compound	space group	method	remark	result
YAg2BiSe4	C2/m	r2SCAN+rVV10	-	volume of the conventional unit cell (16 atoms) 385.1 Å³
monoclinic Co1 Ir1 Ni1 Ru1 Si8	P2/m, monoclinic	PET-OMat-S (machine-learned potential)	-	volume of the unit cell (12 atoms) 171.3 Å³; volume per atom 14.28 Å³
orthorhombic Au3 Cu1 Sn2	Immm, orthorhombic	DFT-PBEsol	doubtful: it relaxed to a cell whose proportions differ from the given one's by over 8%	conventional cell volume 225.9 Å³; number of formula units Z 2
tetragonal Fe1 Ta2 V2 W1	P4mm, tetragonal	r2SCAN+rVV10	doubtful	unit-cell volume 89.09 Å³; number of formula units Z 1
stannite Cu₂CoSiS₄	-	DFT-PBEsol	not the ground state	volume of the conventional unit cell (16 atoms) 270.4 Å³; volume per atom 16.90 Å³
rhombohedral Cs1 Cu3 F12 Ni1	R3̄m, rhombohedral	DFT-r2SCAN	-	unit-cell volume (hexagonal axes, Z = 6) 1536 Å³
orthorhombic Au1 Pd3 W2	Pmm2, orthorhombic	DFT-r2SCAN	-	unit cell volume (6 atoms) 91.31 Å³; volume per atom 15.22 Å³
ferroelectric lithium metaniobate	-	PET-OMat-S (machine-learned potential)	-	unit cell volume (hexagonal axes) 331.6 Å³; number of atoms in the cell 30
monoclinic C6 Hf1 Si5	Pm, monoclinic	MACE-MPA-0 (machine-learned potential)	-	cell volume V 137.4 Å³; number of atoms in the cell 12; volume per atom 11.45 Å³
orthorhombic Bi1 Li1 O6 Ti2	Pmm2, orthorhombic	DFT-PBEsol	-	unit cell volume 129.6 Å³; number of atoms in the cell 10
orthorhombic As2 Ge1 K2	Ibam, orthorhombic	r2SCAN+rVV10	-	cell volume 603.6 Å³; number of formula units Z 4
h-MgO	P63/mmc	SevenNet-l3i5 (machine-learned potential)	-	unit cell volume 45.51 Å³; number of formula units Z 2